formula  symmetry  system  theory  remark  result
amorphous O-W (25 at.% W, balance O)  -  Mo on the W site, mean across sites  r2SCAN meta-GGA  the same calculation in HSE06 failed its lab check; a learned potential made the glass  (+/0) thermodynamic transition level above the valence band edge 0.08 eV; (0/-) thermodynamic transition level above the valence band edge 2.54 eV; (-/2-) thermodynamic transition level above the valence band edge 2.76 eV; (0/2-) thermodynamic transition level above the valence band edge 2.65 eV
Ca4SmO(BO3)3  Cm  -  r2SCAN meta-GGA  -  incompressibility 107 GPa
SnCuNd3S7  P63  -  r2SCAN meta-GGA  -  energy spacing of the two uppermost valence bands 0.00 eV
AgZr2B3  R-3m  -  r2SCAN meta-GGA  -  density 7.02 g/cm3; energy relative to competing phases 45 meV per atom; cohesive energy of the solid 6.24 eV atom⁻¹; Fermi-level density of states 0.31 per eV per atom
PdMg2Si2  P4/mbm  -  r2SCAN meta-GGA  -  Mg-site Vzz 0.54 ×10²¹ V/m²; (Vxx − Vyy)/Vzz at the Mg site 0.10; size of the Mg NMR quadrupolar coupling CQ 2.61 MHz; Mg NQR frequency ν_NQR (highest line) 0.781 MHz; Pd-site Vzz 4.57 ×10²¹ V/m²; (Vxx − Vyy)/Vzz at the Pd site 0.00
Ba2ScInS5  Cmc21  electrons  r2SCAN + spin-orbit coupling  -  S (600 K, doping 1e+18 cm⁻³) -559 uV/K; S (600 K, doping 1e+19 cm⁻³) -362 uV/K; S (600 K, doping 1e+20 cm⁻³) -180 uV/K; S (600 K, doping 1e+21 cm⁻³) -42 uV/K
Rb2Co(H2P2O7)2·2H2O  P-1  -  r2SCAN+U and HSE06  -  highest infrared-active longitudinal optical mode frequency 3480 1/cm
C6H8Cl2CuN2  C2/m  -  r2SCAN+rVV10  -  size of the Cu NMR quadrupolar coupling CQ 55.1 MHz; Cu NQR frequency ν_NQR (highest line) 28.0 MHz
In4PtMg  I4/mcm  -  r2SCAN meta-GGA  -  elastic constant C11 117 GPa; elastic constant C12 40.3 GPa; elastic constant C13 52.5 GPa; elastic constant C33 126 GPa; elastic constant C44 20.8 GPa; elastic constant C66 35.2 GPa
Pt13B2  P-1  -  r2SCAN meta-GGA  -  DOS at EF 0.57 per eV per atom
AlZn2Sc3  P4/mmm  -  r2SCAN meta-GGA  -  ε′(633 nm) -1.3; imaginary dielectric function ε2(633 nm) 23
Pd2Ni6Fe  C2/m  -  r2SCAN meta-GGA  -  magnetisation μ0M 0.91 T; spin polarisation at the Fermi level -67 %
BiCuP2Se6  R-3  at 300 K  r2SCAN+rVV10  -  v_median of heat carriers along the axis of largest κ 1.2 km/s; median relaxation time of heat-carrying phonons along the highest-κ direction 13 ps
NbTaSe3  P21/m  -  r2SCAN meta-GGA  -  average imaginary part of the interband relative permittivity (800–2500 nm) 16
hafnon (HfSiO4)  -  -  r2SCAN meta-GGA  -  hole self-trapping energy 0.36 eV; self-trapped hole level depth 1.36 eV
Hg2(H2S)(SH)  P1  -  r2SCAN+rVV10  -  orbital-resolved DOS at EF for Hg 5d (eV⁻¹ per Hg atom) 0.006; orbital-resolved DOS at EF for H 1s (eV⁻¹ per H atom) 0.003; orbital-resolved DOS at EF for S 3p (eV⁻¹ per S atom) 0.051